Simulation summary

With DFT (PBEsol), we obtain for orthorhombic YbRuSe3 [Pnma, #62] a unit cell volume of 395.0 Å³ and a number of formula units Z of 4.
With DFT (PBEsol), we obtain for cubic Ca2Ge a cell volume (12 atoms) of 360.6 Å³.
Calculations on LaHfO2(AsO4) [P-1] with r²SCAN+rVV10 yield a unit cell volume (Z = 8) of 909.4 Å³ and a volume per atom of 12.63 Å³.
Calculations on V3RuCo2Si3 [Imm2] with DFT (PBEsol) yield a cell volume (Z = 2) of 249.3 Å³.
Calculations on orthorhombic TiNi5 [Cmmm, #65] with EAM (force field) yield a unit cell volume of 140.7 Å³, a number of atoms in the cell of 12 and a volume per atom of 11.73 Å³.
Calculations on CuAg2Se [C2/m] with DFT (PBEsol) yield a cell volume V of 276.4 Å³, a number of atoms in the cell of 16 and a volume per atom of 17.27 Å³.
Calculations on Ba2LaTi3O9 [P-3m1] with DFT-LDA yield a unit-cell volume (15 atoms) of 181.5 Å³ and a volume per atom of 12.10 Å³.
Calculations on Cs4HFBr2 [P2/m] with SevenNet-0 (machine-learned potential) yield a conventional cell volume (8 atoms) of 329.6 Å³.
Calculations on cubic CsTlBr3 [Fm-3m, #225] with DFT (PBE) yield a unit cell volume (Z = 8) of 1664 Å³.
With DFT (PBE), we obtain for tetragonal LiMgRh2B [P4/mbm, #127] a volume of the unit cell of 258.4 Å³ and a number of formula units Z of 4.
With HSE03, we obtain for rhombohedral Sn5S2Se2Te [R3m, #160] a unit cell volume (hexagonal axes) of 826.4 Å³ and a number of formula units Z of 3.
Calculations on tetragonal Al5Ni4 [I4/mmm, #139] with DFT (PBEsol) yield a volume of the conventional unit cell (Z = 2) of 223.8 Å³ and a volume per atom of 12.43 Å³.
With SevenNet-0 (machine-learned potential), we obtain for rhombohedral InAl2BSb4 [R3m, #160] a volume of the unit cell (hexagonal axes) of 677.5 Å³ and a number of atoms in the cell of 24.
With MS-PBEl, we obtain for tetragonal Rh5Ru [P4/mmm, #123] a unit cell volume (6 atoms) of 81.75 Å³.
Calculations on tetragonal NaGa4 [I4/mmm, #139] with DFT-LDA yield a unit cell volume of 190.4 Å³ and a number of atoms in the cell of 10.
Calculations on brannerite CdV2O6 with r²SCAN+rVV10 yield a cell volume V of 210.6 Å³ and a number of formula units Z of 2.
With r²SCAN+U, we obtain for NiPuF6 [R-3] a conventional cell volume (hexagonal axes, Z = 3) of 349.2 Å³.
Calculations on Pb3O2Se [I4/mmm] with DFT (PBEsol) yield a volume of the conventional unit cell of 258.6 Å³, a number of atoms in the cell of 12 and a volume per atom of 21.55 Å³.
Calculations on tetragonal KAg3Bi3AuCr16O56 [I4, #79] with r2SCAN meta-GGA yield a unit cell volume of 2397 Å³ and a number of atoms in the cell of 160.
With DFT-LDA, we obtain for MgZr2Ge [P4/mmm] a volume of the conventional unit cell of 74.20 Å³ and a number of atoms in the cell of 4.
With DFT (PBEsol), we obtain for monoclinic ZnCd2O3 [Cc, #9] a volume of the unit cell of 347.4 Å³, a number of formula units Z of 4 and a volume per atom of 14.47 Å³.
With r²SCAN+rVV10, we obtain for monoclinic K5InBr6 [C2/m, #12] a cell volume V (24 atoms) of 841.9 Å³.
With TM, we obtain for tetragonal Bi2MoO6 [I-42m, #121] a cell volume of 282.2 Å³, a number of formula units Z of 2 and a volume per atom of 15.68 Å³.
Calculations on tetragonal BaPdIrSi2 [I-4m2, #119] with r2SCAN meta-GGA yield a cell volume (10 atoms) of 212.3 Å³.
With r2SCAN meta-GGA, we obtain for CeFe2C2 [Fddd] a unit cell volume of 454.0 Å³ and a number of atoms in the cell of 40.
Calculations on SrPdSb2O6 [R3] with DFT (PBEsol) yield a conventional cell volume (hexagonal axes, Z = 3) of 434.4 Å³.
With r2SCAN meta-GGA, we obtain for tetragonal Cs2RbNpF8 [I-4m2, #119] a volume of the unit cell (24 atoms) of 505.4 Å³.
Calculations on monoclinic Li5Ni3O8 [Cm, #8] with HSE06 hybrid DFT yield a cell volume of 503.7 Å³ and a number of formula units Z of 4.
Calculations on tetragonal MgPbC4N4S4 [I-4, #82] with DFT-LDA (remark: doubtful: it relaxed to a cell whose proportions differ from the given one's by over 8%) yield a cell volume (28 atoms) of 489.1 Å³.
Calculations on orthorhombic KSb [P212121, #19] with r²SCAN+rVV10 yield a unit cell volume of 608.8 Å³ and a number of formula units Z of 8.
Calculations on perovskite MgNi3C with r²SCAN0 yield a volume of the unit cell (5 atoms) of 52.85 Å³.
With r²SCAN+SOC, we obtain for orthorhombic ScGaAl [Pmma, #51] a unit-cell volume (Z = 2) of 106.8 Å³.